According to r²SCAN, Li<sub>2</sub>B<sub>4</sub>O<sub>7</sub> (I4<sub>1</sub>cd) (remark: signs depend on the cell's orientation) has a piezoelectric stress coefficient (e15) of -0.37 C/m², a piezoelectric stress coefficient (e31) of -0.24 C/m² and a piezoelectric stress coefficient (e33) of -0.80 C/m². In the lab, it shows a piezoelectric coefficient e15 of 0.36 C/m² (single crystal), a piezoelectric coefficient e31 of 0.23 C/m² (single crystal, 298 K) and a piezoelectric coefficient e33 of 0.89 C/m² (single crystal).

At the r²SCAN with HSE06 band edges level, a Sr<sub>Ga</sub> center in GaSr<sub>3</sub>N<sub>3</sub> (P6<sub>3</sub>/m) shows an emission width at 300 K (hole capture at charge -1) of 0.33 eV.

At the r²SCAN+rVV10 level, a Pt<sub>3</sub>Te<sub>4</sub>(0001) [R-3m]/SrCO<sub>3</sub>(001) [Pnma] stack shows a shortest distance across of 3.22 Å and an interface dipole of 0.45 eV.

According to HSE, Y<sub>4</sub>Te<sub>2</sub>SeS<sub>4</sub> (C2/m) has an electronic permittivity of 6.63, a refractive index of 2.57, a birefringence of 0.130, a reflectance below the gap of 0.194 and an electronic polarisability of 45.4 Å³ per formula unit.

According to r²SCAN on a learned potential's paths, diffusion of interstitial Zn in orthorhombic ZnSiN<sub>2</sub> (Pna2<sub>1</sub>) (ion charge: 2, path: the easiest) has a migration barrier of 0.19 eV.

At the HSE06 + SOC level, BaCu2Se2 (I4/mmm) shows a undoped conductivity over relaxation time (a, 600 K) of 7.9e-05 ×10¹⁸ per Ω m s, a undoped conductivity over relaxation time (a, 900 K) of 0.0075 ×10¹⁸ per Ω m s, a undoped conductivity over relaxation time (c, 600 K) of 4.6e-05 ×10¹⁸ per Ω m s and a undoped conductivity over relaxation time (c, 900 K) of 0.0025 ×10¹⁸ per Ω m s.

At the r²SCAN level, a Ta<sub>Ge</sub> center in phenacite-type Ge<sub>3</sub>N<sub>4</sub> (1 out of 12) shows a net spin moment of the cell of 0.944 μB.

According to r²SCAN, CuTaGe<sub>2</sub> (P4/nmm) has a formation energy of -0.2 eV/atom.

According to rev-vdW-DF2, Au<sub>3</sub>Cs<sub>2</sub> (Immm) has a formation energy of -0.3 eV/atom.

At the r²SCAN+rVV10 with HSE06 band edges level, a V<sub>Se</sub> center in Mg<sub>3</sub>Te<sub>2</sub>Se (Cc) (remark: further charges may be stable) shows an emission width at 300 K (electron capture at charge +2) of 0.54 eV.

According to r²SCAN, Be<sub>2</sub>CoB (Pnma) has a shear modulus of 119 GPa and a Young's modulus of 299 GPa.

According to r²SCAN+rVV10 with HSE06 band edges, Sn on Sb's site in Ba2InSbSe5 (Cmc21) (remark: further charges may be stable; By its imaginary polar vibration the perfect crystal would distort at 0 K, and these numbers are for the undistorted form) has a transition level above valence band (+1/-1) of 0.60 eV and a transition level below conduction band (+1/-1) of 0.88 eV.

At the r²SCAN level, Pd<sub>2</sub>Y<sub>3</sub>La (Pmc2<sub>1</sub>) shows a width of hyperbolic range of 0.00 eV and a mean interband ε2 from 800 to 2500 nm of 32.

According to GGA-PBEsol, HfMg<sub>2</sub>O<sub>4</sub> (C2/m) has a computed band gap of 3.8 eV.

According to PET-MAD-S 1.6 (machine-learned potential), LiRbKAs (F-43m) has a lowest optical phonon at the zone centre (negative if imaginary) of -126.8 cm⁻¹.

According to r²SCAN, Na<sub>2</sub>Mg<sub>2</sub>PBi (P4mm) has a computed band gap of 0.9 eV.

At the r²SCAN+U+rVV10 level, V2O3(OH)2 (C2/m) shows a barrier to sliding of 17.74 meV/Å².

According to r²SCAN, InPt<sub>4</sub>Mg<sub>5</sub> (P4/mmm) has a mean Bader charge (Mg) of 1.61 e, a mean Bader charge (Pt) of -1.76 e and a mean Bader charge (In) of -0.97 e.

According to GGA-PBEsol, TaNbVO<sub>6</sub> (P4<sub>2</sub>nm) (remark: not the ground state) has a magnetic moment of 0.3 μB/atom.

According to HSE, BaZrSe3 (Pm-3m) has a computed least direct gap of 1.16 eV, a computed band gap with spin-orbit coupling of 0.58 eV and a computed least direct gap with spin-orbit coupling of 0.97 eV.

At the r²SCAN level, Al<sub>2</sub>GaScS<sub>6</sub> (C2/c) shows a rms displacement at 298 K (Al, a) of 0.091 Å, a rms displacement at 298 K (Al, b) of 0.096 Å, a rms displacement at 298 K (Al, c) of 0.090 Å, a rms displacement at 298 K (S, a) of 0.108 Å, a rms displacement at 298 K (S, b) of 0.100 Å and a rms displacement at 298 K (S, c) of 0.091 Å.

At the r²SCAN+U level, NpBa<sub>2</sub>Rb<sub>2</sub>O<sub>6</sub> (C2/m) shows a magnetic moment of 0.1 μB/atom.

According to r²SCAN + SOC, SnPbLi<sub>2</sub>Cl<sub>6</sub> (R3) has a valence spin splitting of 5 meV, a conduction spin splitting of 180 meV and a conduction spin splitting coefficient α of 0.71 eV Å.

According to r²SCAN+rVV10, Pb<sub>3</sub>ZnO<sub>4</sub> (Pmm2) has a formation energy of -1.2 eV/atom.

At the r²SCAN+rVV10 level, a LiGa(100) [Fd-3m]/InSb(100) [F-43m] stack shows a shortest distance across of 2.60 Å and an interface dipole of -0.91 eV.

At the r²SCAN level, low-temperature monoclinic BiBaO<sub>3</sub> (P2<sub>1</sub>/c) (temperature: 300 K) shows a median free path (heat carriers) of 1.3 nm, a median speed (heat carriers) of 1.8 km/s and a median lifetime (heat carriers) of 1.2 ps.

According to HSE, O vacancy in rhombohedral Ca3SiO5 (R3m) (site 3a at 0 0 0.94) (remark: further charges may be stable; The perfect crystal gains by a distortion that a defect or a carrier set off in another calculation, so it is probably unstable at 0 K, and these numbers are for the undistorted form) has a transition level above valence band (+2/+1) of 3.27 eV, a transition level below conduction band (+2/+1) of 1.55 eV, a transition level above valence band (+1/0) of 4.35 eV and a transition level below conduction band (+1/0) of 0.47 eV.

At the r²SCAN+rVV10 level, Li<sub>5</sub>Mn (Cmmm) (constrained to the MnPt<sub>5</sub> lattice) shows a density of states within about 0.2 eV of the Fermi level of 0.477 states/eV per atom, a spin polarisation near the Fermi level of -24.08 % and a largest spin moment on one atom of 4.391 μB.

At the r²SCAN+rVV10 with HSE06 band edges level, an In<sub>2</sub>Ge<sub>2</sub>O<sub>7</sub>(010) [C2/m]/MgTiO<sub>3</sub>(0001) [R-3] heterostructure shows a valence offset (film less substrate) of 0.143 eV and a conduction offset (film less substrate) of -1.25 eV.

At the r²SCAN level, NiCrAs<sub>2</sub> (Pnnm) shows a mean Bader charge (Cr) of 0.98 e, a mean Bader charge (Ni) of 0.12 e and a mean Bader charge (As) of -0.55 e.

According to r²SCAN, BaGeO<sub>2</sub>S (Cmcm) has an energy above hull of 74 meV/atom, a cohesive energy of 4.97 eV/atom and a density of 4.51 g/cm³.

At the r²SCAN level, Ag<sub>3</sub>Y<sub>2</sub>Ca (P4/mmm) shows a states at the Fermi level of 0.61 per eV per atom.